{"formula": "orthorhombic Mo1 O6 Sr2 V1", "sg": "No. 67", "xc": "hybrid DFT (HSE06)", "computed lowest direct bandgap [eV]": 0.91}
{"formula": "beta-hexaboron monoxide", "xc": "DFT (r2SCAN)", "electron m* (∥ b) [m_e]": 0.30, "conduction-band effective mass along c [m_e]": 0.38, "electron effective mass along a [m_e]": 0.39}